Calculated properties

In2Al4P3Sb3 (P-4m2, no. 115)
functional: PBEsol
volume of the unit cell: 313.1 Å³
number of formula units Z: 1

rutile-type chromium dioxide
functional: AM05
volume of the unit cell (6 atoms): 55.80 Å³

La2ScMo (Pmm2)
functional: MACE-MPA-0 (machine-learned potential)
remark: doubtful: it relaxed to a cell whose proportions differ from the given one's by over 8%
volume of the unit cell: 105.7 Å³
number of atoms in the cell: 4

Ti-Ta-Co-Ir compound TiTaCo4Ir2 (Pmm2, no. 25)
functional: LDA
remark: doubtful
volume of the unit cell: 96.98 Å³
number of atoms in the cell: 8

lanthanum scandium indium oxide (La2Sc2In2O) (I4/mmm, no. 139)
functional: SG4
volume of the unit cell (Z = 2): 335.0 Å³

Au5Sn (R32)
functional: PBEsol
volume of the unit cell (hexagonal axes): 321.8 Å³
number of formula units Z: 3

Cs2InScBrCl5 (I4mm, no. 107)
functional: PBE
volume of the unit cell: 711.7 Å³
number of formula units Z: 2

ZnAl2GeSb4 (I-42m, no. 121)
functional: r2SCAN+rVV10
volume of the unit cell (16 atoms): 458.4 Å³
volume per atom: 28.65 Å³

Ba2ZnSeO6 (Fm-3m, no. 225)
functional: B1WC
volume of the unit cell: 492.8 Å³
number of atoms in the cell: 40

Ni3Au2Ga8 (Cmmm)
functional: r2SCAN
volume of the unit cell: 406.4 Å³
number of atoms in the cell: 26

calcium zinc nitride (CaZn2N2) (P-3m1, no. 164)
functional: r2SCAN
volume of the unit cell (5 atoms): 61.35 Å³

Ca4AsPO (I4mm, no. 107)
functional: AM05
volume of the unit cell (Z = 2): 306.0 Å³
volume per atom: 21.86 Å³

MgCd3Te2SSe (Pm, no. 6)
functional: r2SCAN
volume of the unit cell: 243.0 Å³
number of atoms in the cell: 8

C14H15BrO3 (P21, no. 4)
functional: r2SCAN+rVV10
volume of the unit cell (Z = 2): 628.3 Å³

C15b MgCu4Sn
functional: r2SCAN+rVV10
volume of the unit cell (Z = 4): 337.3 Å³

BeHg3STe3 (Amm2, no. 38)
functional: PBEsol
volume of the unit cell (16 atoms): 461.4 Å³
volume per atom: 28.84 Å³

lanthanum tungsten boride (LaWB4) (P2/m, no. 10)
functional: r2SCAN+rVV10
volume of the unit cell: 415.1 Å³
number of formula units Z: 6
volume per atom: 11.53 Å³

LiSrAs (P4/nmm)
functional: PET-MAD-S 1.6 (machine-learned potential)
volume of the unit cell (6 atoms): 140.8 Å³

calcium arsenide (CaAs2) (P21/m, no. 11)
functional: vdW-DF2
volume of the unit cell: 153.0 Å³
number of formula units Z: 2

body-centered cubic vanadium
functional: SCAN
volume of the unit cell (2 atoms): 26.53 Å³

Pd-Pt-In compound PdPtIn3 (P2/m, no. 10)
functional: PET-OMat-S (machine-learned potential)
volume of the unit cell: 208.3 Å³
number of formula units Z: 2

potassium sodium aluminum phosphide (K2NaAlP2) (Ibam, no. 72)
functional: r2SCAN
volume of the unit cell (24 atoms): 604.3 Å³
volume per atom: 25.18 Å³

Al2Te3 (Cc)
functional: r2SCAN+rVV10
volume of the unit cell: 637.6 Å³
number of formula units Z: 4

Cs3K2NaP3H3 (R3, no. 146)
functional: HSE06
volume of the unit cell (hexagonal axes, Z = 3): 1113 Å³

CoPt2 (Cmcm)
functional: PBEsol
volume of the unit cell (Z = 4): 164.1 Å³

NiAs-type MoN (P63/mmc)
functional: PET-MAD-S 1.6 (machine-learned potential)
volume of the unit cell (4 atoms): 39.98 Å³

magnesium zinc oxide (MgZn4O5) (Cm, no. 8)
functional: HSE06
volume of the unit cell: 476.4 Å³
number of formula units Z: 4

zirconium niobium tantalum germanide (Zr3Nb2TaGe4) (P2/m, no. 10)
functional: PBEsol
volume of the unit cell (10 atoms): 175.1 Å³

CdBe7S5Se3 (P3m1, no. 156)
functional: PET-OMat-S+D3(BJ) (machine-learned potential)
volume of the unit cell: 258.8 Å³
number of formula units Z: 1

NbMo5Pt2 (P-4m2)
functional: r2SCAN
volume of the unit cell (8 atoms): 126.2 Å³
volume per atom: 15.78 Å³

iron chromium oxide (Fe2Cr3O12) (Pbcn, no. 60)
functional: r2SCAN+U
volume of the unit cell (Z = 4): 839.8 Å³
volume per atom: 12.35 Å³

Hg-Ni compound HgNi (Pm-3m, no. 221)
functional: PET-OMat-S (machine-learned potential)
volume of the unit cell: 31.23 Å³
number of atoms in the cell: 2